DFT results

Cs3SbF6 [R3] was studied in SevenNet-l3i5 (machine-learned potential), where its conventional cell volume (hexagonal axes) equals 740.6 Å³ and its number of formula units Z equals 3.

Within SCAN+rVV10, CsK<sub>5</sub>P<sub>2</sub> [P3m1, trigonal] is found to have a conventional cell volume of 287.6 Å³ and a number of formula units Z of 1.